Simulation summary

## orthorhombic CaSn₂O₄ (Imma), positive charge carriers (holes)
HSE06 + spin-orbit coupling results
maximum PF/τ at 300 K: 9.1 ×10¹⁰ W/(m K² s)
maximum PF/τ at 600 K: 25 ×10¹⁰ W/(m K² s)
maximum PF/τ at 900 K: 39 ×10¹⁰ W/(m K² s)

## BaMn(PO4)2 (C2/m)
r²SCAN+U results
bulk modulus K: 77 GPa

## CsZn2NpCl8 (R-3)
r²SCAN+rVV10 results
spacing between the uppermost valence band and the next one of like spin: 0.10 eV
energy separation between the spin-up and spin-down valence-band maxima: 1.64 eV

## trigonal CdZn₆Si₄₂P₆ (P-31m)
r²SCAN+rVV10 results
ΔHf: -0.02 eV atom⁻¹

## orthorhombic Al₂PAs (Pmn2₁), [010] axis strained uniaxially by +1.2%
PBEsol+D3(BJ) results
calculated band-gap energy: 1.45 eV

## orthorhombic Sr₃TeS₂ (Immm), fluorine substitutional on sulfur
r²SCAN+rVV10 with HSE06 band edges results
donor level (+1/0) below Ec: 0.04 eV

## orthorhombic Sc(TeO₃)F (Pnna), oxygen monovacancy, 8e site, x = 0.06, y = 0.55, z = 0.59, in the growth limit that most favours the defect
r²SCAN with HSE06 band edges results
formation energy (charge +2, Fermi level at VBM): -1.98 eV
formation energy (charge +1, Fermi level at VBM): 0.36 eV
formation energy (charge 0, Fermi level at VBM): 2.46 eV
formation energy (charge -1, Fermi level at VBM): 5.98 eV
formation energy (charge -2, Fermi level at VBM): 8.96 eV

## tetragonal ZrRh₂Pd (P4/mmm)
r²SCAN results
unscreened Drude plasma energy: 5.42 eV
lowest bare plasma energy over all polarisations: 5.25 eV
lowest plasmon energy: 9.72 eV
solar-weighted absorptance of an optically thick sample: 41 %
fraction of daylight transmitted by a 10-nm-thick film: 17 %
hyperbolic spectral bandwidth Δ(ħω): 0.00 eV

## tetragonal Sr₂La (P4/nmm)
revTPSS results
ΔHf: 0.07 eV atom⁻¹

## tetragonal RhPt₃ (I4/mmm)
r²SCAN results
saturation magnetic polarisation Js: 0.40 T
Fermi-level spin polarization: 7 %

## monoclinic Sr₃Mg₇Ge₄ (C2/m)
r²SCAN results
shear modulus G: 35.9 GPa
Young's modulus: 85.1 GPa
negative ratio of transverse to axial strain: 0.19
crystallographic density Dx: 3.55 g/cm3
B: 44.9 GPa
universal elastic anisotropy index: 0.24

## tetragonal CoNiPt₂ (P4/mmm), double counting: fixed, kelvin: 600
PBEsol+DMFT at 600 K with a fixed double counting results
magnetic-ion PDOS normalized to the total DOS at the poorer DMFT gap edge (0 when the gap is absent or determined by a wide band): 0.00 %